DFT results

With r²SCAN, we obtain for monoclinic Y2Pd5PtSi (Cm) a cell length a of 9.836 Å, a cell length b of 5.687 Å, a unit-cell edge length c of 6.506 Å, a theoretical density of 9.824 g cm⁻³, an average nearest-neighbour interatomic distance of 2.493 Å and an angle β between the conventional lattice vectors a and c of 119.9 °.
With r²SCAN+U+rVV10, we obtain for trigonal InSnVBr6 (P312) an EFG tensor eigenvalue V_zz for V of -0.39 ×10²¹ V/m², an EFG asymmetry parameter η at the V site of 0.01, a magnitude of e²qQ/h at the V site of 0.497 MHz, a maximum vanadium nuclear quadrupole resonance (NQR) frequency of 0.106 MHz, an EFG tensor eigenvalue V_zz for Br of -22.2 ×10²¹ V/m² and an EFG asymmetry parameter η at the Br site of 0.56.
With r²SCAN+rVV10, we obtain for zinc-blende BN(110)/orthorhombic GeSe(001) a work of separation of 0.40 J m⁻², a shortest interatomic distance across the interface of 2.21 Å and a potential step due to the interface dipole of 0.81 eV.
With r²SCAN, we obtain for monoclinic Y2Co2In2C (C2/m) (remark: The state that began with all its spins parallel has lost its moments, and lies 43 meV per spin above this order in r2SCAN, which is far less than parallel spins do in the model. So its spins don't follow the model, and none of these values can be relied on) a Weiss constant θ of -412 K.